DFT results

DFT (r2SCAN) run on AgNa₂S₄Sb in I4̄2m finished: conventional cell volume (Z = 2) = 428.5 Å³, volume per atom = 26.78 Å³
DFT-PBEsol run on RbScS₂ (rubidium scandium sulfide) in R3m finished: conventional cell volume (hexagonal axes, Z = 3) = 282.9 Å³
r2SCAN+rVV10 run on CsBeHBr2 in P212121 finished: conventional cell volume = 543.8 Å³, number of atoms in the cell = 20
DFT-PBEsol run on Ba₂SrTi₃O₉ (barium strontium titanium oxide) in P3m1 finished: conventional cell volume (15 atoms) = 185.8 Å³
MACE-MPA-0 (machine-learned potential) run on PbBi₂HfO₆ (lead bismuth hafnium oxide) in R3 finished: conventional cell volume (hexagonal axes) = 489.5 Å³, number of atoms in the cell = 30
DFT (r2SCAN) run on RbNaMgCl4 in Pmc21 finished: conventional cell volume = 694.7 Å³, number of formula units Z = 4
DFT-PBEsol run on BaSrScTiO6 in F-43m finished: conventional cell volume = 520.5 Å³, number of atoms in the cell = 40
DFT-PBE run on FeCoMnNi intermetallic in P4mm finished: conventional cell volume = 47.50 Å³, number of atoms in the cell = 4